Simulation summary

Within r2SCAN, CaMnF$_{6}$ [R$\bar{3}$] (+1% (0001) biaxial strain) is found to have a lowest optical phonon at the zone centre (negative if imaginary) of 101.7 cm⁻¹.

Al$_{2}$B$_{3}$As$_{3}$Sb$_{2}$ [Imm2] (at a pressure of 4 GPa) was studied in HSE06, where its volume equals 18.3 Å³/atom.

YTi$_{2}$O$_{5}$ [Pmmn] was studied in r2SCAN+U (remark: In frozen waves, with the same functional and other k-points, the mode nearest to the one at 781i cm⁻¹ lies at 708i, so that frequency is doubtful; In frozen waves, with the same functional and other k-points, the mode nearest to the one at 108i cm⁻¹ lies at 81i, so that frequency is doubtful; In frozen waves, with the same functional and other k-points, the mode nearest to the one at 69i cm⁻¹ lies at 81i, so that frequency is doubtful), where its percent change of axes for 1 percent of volume (a) equals 0.06, its percent change of axes for 1 percent of volume (b) equals 0.37 and its percent change of axes for 1 percent of volume (c) equals 0.58.

TiNiZnAl [F$\bar{4}$3m] was studied in r2SCAN, where its electrons per atom (filled shells, Ti 3d) equals 3.2, its band centre from the Fermi level (filled shells, Ti 3d) equals -2.42 eV, its electrons per atom (filled shells, Ni 3d) equals 8.9, its band centre from the Fermi level (filled shells, Ni 3d) equals -2.53 eV, its electrons per atom (filled shells, Zn 3d) equals 9.9 and its band centre from the Fermi level (filled shells, Zn 3d) equals -8.30 eV.

Within r2SCAN+rVV10, La$_{2}$GaBi$_{4}$ [P$\bar{4}$m2] is found to have a resistivity times mean free path along worst axis of 230 ×10⁻¹⁶ Ω m².

Holes in Hg3SiS2F6 [P-3m1] was studied in r2SCAN+SOC, where its Seebeck coefficient at 900 K (doping 1e+18 per cm³) equals 858 μV/K, its Seebeck coefficient at 900 K (doping 1e+19 per cm³) equals 660 μV/K, its Seebeck coefficient at 900 K (doping 1e+20 per cm³) equals 462 μV/K and its Seebeck coefficient at 900 K (doping 1e+21 per cm³) equals 265 μV/K.

CaSnO3 [R-3] was studied in r2SCAN, where its electron Frohlich coupling equals 1.59, its electron polaron binding equals 115 meV, its electron polaron mass equals 0.53 m_e, its hole Frohlich coupling equals 4.90, its hole polaron binding equals 371 meV and its mean longitudinal polar phonon equals 70 meV.

Within phonons at Γ and the response to a field (r2SCAN+rVV10), Ca3Al2P4 [C2/c] is found to have a static permittivity, as AMSET was given it of 16.0 and a polar phonon's effective energy of 36 meV.